formula	symmetry	functional	remark	E_form [eV per atom]
LaBi3O6	P-1	r2SCAN+rVV10	-	-1.90
GaCoFeTi	F4̄3m	r2SCAN meta-GGA	-	-0.36
MgFeSn2	Cmcm	r2SCAN meta-GGA	-	0.11
Hf₂H₄Se₃S	Cm	DFT-LDA	doubtful: it includes the strain energy of another functional's geometry	-0.85
Co₄ThNd	R3m	r2SCAN meta-GGA	-	0.01
Ag₈SF₆	R3̄	DFT (PBEsol)	-	-0.76
Ta₄Cr₂PdSe₁₂	C2/m	r2SCAN+rVV10	-	-0.80
Nb2Ga3Al4	C2/m	r2SCAN meta-GGA	-	-0.31
CoCsO₂	I4̄2d	r2SCAN+U	-	-1.38
Ga₅PtLa₃O₁₄	P321	r2SCAN meta-GGA	-	-2.48
PtTe	R3̄m	revPBE+D3	-	-0.28
Au₃PO₄	P3̄m1	DFT (PBEsol)	doubtful: it includes the strain energy of another functional's geometry	-0.71